Computed values

Within WC, a (101)-oriented surface of alpha-cristobalite silica [P41212] (8.2 Å thick) (remark: doubtful: it includes the strain energy of another functional's geometry) is found to have a surface energy γ of 0.96 J m⁻². As measured, SiO2 (phase not stated) has a mean surface energy of 0.307 J/m² (silica).
Within r²SCAN, a (100)-oriented surface of cryolite-type sodium hexafluorogallate is found to have a surface energy γ of 0.57 J m⁻².